Calculated properties

F-43m AlSb(110) on I-42d CuAlTe2(110) was studied in r2SCAN+rVV10 with HSE06 band edges, where its valence offset (film less substrate) equals 0.37 eV.
Sr3P2O8(0001) on a GaP(110) substrate was studied in r2SCAN+rVV10 with HSE06 band edges, where its valence offset (film less substrate) equals -0.26 eV and its conduction offset (film less substrate) equals 5.06 eV.
Within r2SCAN+rVV10, InGaP2(001) [zincblende (100)] on a ZnGeAs2(100) substrate, fit 3 (remark: not checked against measurements) is found to have a valence offset (film less substrate) of -0.44 eV and a conduction offset (film less substrate) of 0.35 eV.
InGaP2(100) [zincblende (110)] on a cubic HfO2(110) substrate was studied in r2SCAN+rVV10 with HSE06 band edges, where its valence offset (film less substrate) equals 3.22 eV and its conduction offset (film less substrate) equals -0.436 eV.
AlInP2(100) [zincblende (110)] on a SrTa2O6(001) substrate, fit 4 was studied in r2SCAN+rVV10 with HSE06 band edges, where its valence offset (film less substrate) equals 3.32 eV and its conduction offset (film less substrate) equals 0.701 eV.
Within r2SCAN+rVV10 with HSE06 band edges, CaF2(111) on a hexagonal MoS2(0001) substrate is found to have a valence offset (film less substrate) of -4.16 eV and a conduction offset (film less substrate) of 3.88 eV.
Within r2SCAN+rVV10 with HSE06 band edges, ZnP2(001) on a cubic ZrO2(110) substrate is found to have a valence offset (film less substrate) of 2.66 eV and a conduction offset (film less substrate) of -0.21 eV.
monoclinic Ga2O3(100) on a MgO(100) substrate was studied in r2SCAN+rVV10 with HSE06 band edges, where its valence offset (film less substrate) equals -0.527 eV and its conduction offset (film less substrate) equals -3.05 eV.
Cu2HgSiS4(110) on a hexagonal GaN(10-10) substrate was studied in r2SCAN+rVV10 with HSE06 band edges, where its valence offset (film less substrate) equals 1.29 eV and its conduction offset (film less substrate) equals -0.27 eV.
tetragonal BaTiO3(110) on a LaInO3(100) substrate was studied in r2SCAN+rVV10 with HSE06 band edges, where its valence offset (film less substrate) equals 0.06 eV and its conduction offset (film less substrate) equals -1.01 eV.
Within r2SCAN+rVV10 with HSE06 band edges, Bi2Te3(0001) on a WO3(001) substrate is found to have a valence offset (film less substrate) of 1.75 eV.
Fd-3m Si(110) on R-3c LaAlO3(10-14) was studied in r2SCAN+rVV10 with HSE06 band edges, where its valence offset (film less substrate) equals 4.47 eV and its conduction offset (film less substrate) equals 0.340 eV. Measurements on the interface of Si with LaAlO3 find a valence band offset of 3.2 eV (in size, film, XPS). Measurements on the interface of Si with LaAlO3 (amorphous) find a conduction band offset of 1.8 eV (LaAlO3's edge is the higher, film).
Within r2SCAN+rVV10 with HSE06 band edges, PrN(100) on a CeO2(110) substrate (remark: 4f levels left out) is found to have a valence offset (film less substrate) of 2.29 eV and a conduction offset (film less substrate) of -0.77 eV.
InP(110) on an AlInAs2(100) [zincblende (110)] substrate was studied in r2SCAN+rVV10 with HSE06 band edges, where its valence offset (film less substrate) equals -0.263 eV and its conduction offset (film less substrate) equals -0.279 eV.
Within r2SCAN+rVV10 with HSE06 band edges, SrTiO3(100) on a GaSb(100) substrate is found to have a valence offset (film less substrate) of -3.43 eV and a conduction offset (film less substrate) of -0.711 eV.
Within r2SCAN+rVV10 with HSE06 band edges, R-3m KTbS2(0001) on Pm-3m BaSnO3(100), fit 3 (remark: 4f levels left out) is found to have a valence offset (film less substrate) of 2.09 eV and a conduction offset (film less substrate) of 2.65 eV.